BaSrMgZnN [#47], 3:3 superlattice by DFT-HSE06 → atomic volume 26.1 A^3/atom
delafossite CuAlO2 [R-3m], Si on Al's site, in the growth that favours it most by r2SCAN with HSE06 band edges → formation energy at the VBM for charge state +1 0.25 eV, formation energy at the VBM for charge state 0 3.62 eV, formation energy at the VBM for charge state -1 7.34 eV
ScIr2O6 [#162] by DFT-r2SCAN → unscreened plasma frequency 1.66 eV, Fermi-surface rms average of v_F 1.60 ×10⁵ m/s, electrical resistivity times electron MFP 29.7 ×10⁻¹⁶ Ω m², smallest intraband plasma frequency 0.45 eV, ħω_p (max) 2.01 eV, ρ_0λ along the best axis 20.4 ×10⁻¹⁶ Ω m²
V2CAs [P63/mmc] by r2SCAN+D4 → longitudinal sound velocity 7.69 km/s, transverse elastic wave velocity 4.45 km/s, Debye temperature T_D 644 K; vs expt.: Debye temperature 444 K (211 MAX phase, calorimetric)
GaN, diffusion of interstitial Ge, wurtzite, doubly positive by RPA+ on r2SCAN's orbitals (remark: this method missed its lab check) → energy barrier for diffusion within the (0 0 1) plane 0.79 eV
Cd2HgZnSe3S [Pmm2], -2.4% biaxial strain in the (001) plane by Stillinger-Weber (force field) → atomic volume 25.1 A^3/atom
CaLaPtAu [#216] by DFT-r2SCAN → partial DOS of Ca 3d states at E_F per eV and Ca atom 0.28, partial DOS of La 5d states at E_F per eV and La atom 1.03, partial DOS of La 4f states at E_F per eV and La atom 0.082, partial DOS of Pt 5d states at E_F per eV and Pt atom 0.19, partial DOS of Au 5d states at E_F per eV and Au atom 0.078
GaAlP2 [#115] by DFT-r2SCAN → frequency of the most intense IR-active phonon 438 cm-1, infrared intensity I_IR of the strongest IR-active phonon 732 km/mol, IR intensity summed over all modes 1650 km/mol, frequency of the highest polar LO mode 477 cm-1
Y2Pd4AlSn3 [P-4m2] by DFT-r2SCAN → partial DOS of Y 4d states at E_F per eV and Y atom 0.79, partial DOS of Pd 4d states at E_F per eV and Pd atom 0.25, partial DOS of Al 3p states at E_F per eV and Al atom 0.36, partial DOS of Sn 5s states at E_F per eV and Sn atom 0.029, partial DOS of Sn 5p states at E_F per eV and Sn atom 0.43
Ba2V2OSe2F2 [I4/mmm] by r2SCAN + SOC → m_L(V) with spins along the c direction -0.019 μ_B, V orbital moment for magnetization along the a axis -0.019 μ_B
SrY2Si3O10 [#2] by DFT-r2SCAN → electron effective mass 0.52 m₀
Hf(Se1−xOx)2 (x = 0.037) [#164], chemically disordered alloy by r2SCAN+rVV10 (remark: The cell didn't keep the structure that is given, since its atoms moved up to 0.9 Å from their sites, so its values are those of a distorted form) → atomic volume 25.0 A^3/atom